First-principles data

With BSE on r2SCAN, we obtain for Pb2MoO5 (space group C2/m) a linear dichroism of the O K edge of 2.41 Mb and a depth of the O K edge's first peak under the conduction band by the Bethe-Salpeter equation of 2.2 eV.

Calculations on BaSrO2 (space group #166) with BSE on r2SCAN yield a linear dichroism of the O K edge of 0.47 Mb and a depth of the O K edge's first peak under the conduction band by the Bethe-Salpeter equation of -1.3 eV.